{"formula": "tetragonal Cr2SrAs2", "sg": "I4/mmm", "case": "neutral interstitial H (H_i), 25-atom host supercell", "xc": "r2SCAN", "remark": "not the ground state", "electronic density of states near the Fermi level (within about 0.4 eV) [states/eV per atom]": 0.543, "near-EF spin polarization [%]": -1.66, "total spin magnetic moment of the cell [μB]": 29.71, "maximum atom-resolved spin moment [μB]": 3.001}
{"formula": "monoclinic SnCdAg2Se3S", "sg": "Cm", "case": "valence-band holes", "xc": "HSE06 + spin-orbit coupling", "300 K Seebeck coefficient when doped to 1e+18 carriers per cubic centimeter [μV K⁻¹]": 450, "300 K Seebeck coefficient when doped to 1e+19 carriers per cubic centimeter [μV K⁻¹]": 261, "300 K Seebeck coefficient when doped to 1e+20 carriers per cubic centimeter [μV K⁻¹]": 120, "300 K Seebeck coefficient when doped to 1e+21 carriers per cubic centimeter [μV K⁻¹]": 64}
{"formula": "TaSn3S2Se6", "sg": "P2/m", "xc": "LDA", "electronic density of states near the Fermi level (within about 0.4 eV) [states/eV per atom]": 0.264}
{"formula": "rhombohedral SnPd6Ba2As", "sg": "R-3m", "xc": "r2SCAN", "average Ba Bader charge [e]": 1.35, "average Pd Bader charge [e]": -0.49, "average Sn Bader charge [e]": 0.40, "average As Bader charge [e]": -0.17}
{"formula": "tetragonal GaRhV2", "sg": "I4/mmm", "xc": "r2SCAN", "V 3d orbital occupancy per atom": 3.9, "normalized first moment of the occupied V 3d projected density of states about EF [eV]": -1.62, "Rh 4d orbital occupancy per atom": 8.3, "normalized first moment of the occupied Rh 4d projected density of states about EF [eV]": -3.26, "Ga 4s orbital occupancy per atom": 1.1, "normalized first moment of the occupied Ga 4s projected density of states about EF [eV]": -7.52}
{"formula": "Sc4AuC3", "sg": "P63/mmc", "xc": "r2SCAN", "mean atomic volume [Å^3/atom]": 15}
{"formula": "BaSiSe3", "sg": "C2/m", "case": "(001) surface, 5.3 Å film", "xc": "vdW-DF3-opt1", "conduction band minimum below the vacuum level [eV]": 2.8}
{"formula": "rhombohedral InZnRhSr", "sg": "R3m", "xc": "r2SCAN", "reflectivity (450 nm) [%]": 59, "reflectivity (550 nm) [%]": 65, "reflectivity (633 nm) [%]": 65, "reflectivity (650 nm) [%]": 64}